1. Mn₈AsSe₇ (space group No. 187): DFT (PBEsol) unit cell volume 270.2 Å³, number of formula units Z 1, volume per atom 16.89 Å³
2. Mg₅VO₆ (space group No. 166): r2SCAN meta-GGA unit cell volume (hexagonal axes, Z = 3) 338.4 Å³
3. CuPt-ordered Ga₂PAs: DFT (PBEsol) unit cell volume (hexagonal axes) 256.1 Å³, number of formula units Z 3
4. WSe₂ (tungsten diselenide) (space group No. 166): r2SCAN+rVV10 unit cell volume (hexagonal axes, Z = 6) 369.9 Å³, volume per atom 20.55 Å³
5. CsRbSnF₆ (space group No. 156): SevenNet-l3i5 (machine-learned potential) unit cell volume (Z = 1) 175.1 Å³
6. CaFeGe2O6 (space group C2/c): PET-OMat-S (machine-learned potential) unit cell volume (40 atoms) 506.1 Å³
7. CaFe₂O₅ (space group No. 59): r2SCAN meta-GGA unit cell volume (Z = 2) 195.7 Å³
8. Ga₃PNSb (space group No. 44): DFT (PBE) unit cell volume (Z = 2) 240.3 Å³
9. CuS₂ (copper disulfide) (space group No. 160): rev-vdW-DF2 unit cell volume (hexagonal axes, Z = 3) 179.5 Å³, volume per atom 19.94 Å³
10. SrPd₂CdAl (space group No. 119): DFT (PBEsol) unit cell volume (10 atoms) 209.9 Å³
11. Nb₂CuC MAX phase: r2SCAN+SOC unit cell volume 111.7 Å³, number of atoms in the cell 8
12. Sr₂Ag₁₇ (space group No. 166): r2SCAN meta-GGA unit cell volume (hexagonal axes, Z = 3) 1141 Å³, volume per atom 20.02 Å³
13. Y₅Sn₄ (space group No. 64): r2SCAN meta-GGA unit cell volume 1032 Å³, number of atoms in the cell 36
14. Mg3Y2Hf (space group P4/mmm): DFT (PBEsol) unit cell volume (Z = 1) 146.4 Å³
15. Mn₂GeTe₃ (space group No. 31): r2SCAN+rVV10 unit cell volume (12 atoms) 345.1 Å³
16. AuCu3-type YTl₃: DFT (PBE) unit cell volume 109.2 Å³, number of formula units Z 1, volume per atom 27.29 Å³